{"formula": "Sr3Cu2Zn2As4", "sg": "P-3m1", "xc": "r2SCAN", "rms displacement along one axis at 298 K (Sr) [Å]": 0.091, "rms displacement along one axis at 298 K (Cu) [Å]": 0.096, "rms displacement along one axis at 298 K (Zn) [Å]": 0.105, "rms displacement along one axis at 298 K (As) [Å]": 0.087}
{"formula": "L10 NiCu", "sg": "P4/mmm", "xc": "r2SCAN", "rms displacement along one axis at 298 K (Ni) [Å]": 0.073, "rms displacement along one axis at 298 K (Cu) [Å]": 0.071}
{"formula": "La2ScTiO6", "sg": "P2_1/c, No. 14", "xc": "r2SCAN+U", "rms displacement along one axis at 298 K (La) [Å]": 0.077, "rms displacement along one axis at 298 K (Sc) [Å]": 0.064, "rms displacement along one axis at 298 K (Ti) [Å]": 0.062, "rms displacement along one axis at 298 K (O) [Å]": 0.087}
{"formula": "Ba2WN3", "sg": "P-1", "xc": "r2SCAN", "rms displacement along one axis at 298 K (Ba) [Å]": 0.098, "rms displacement along one axis at 298 K (W) [Å]": 0.074, "rms displacement along one axis at 298 K (N) [Å]": 0.108}